First-principles data

[r2SCAN with HSE06 band edges] CaLaGa₃S₇ [P2₁, #4], Mg_Ga, Wyckoff site 2a, x = 0.51, y = 0.15, z = 0.76: (0/-) CTL above the VBM = 0.87 eV, (0/-) CTL below the CBM = 2.46 eV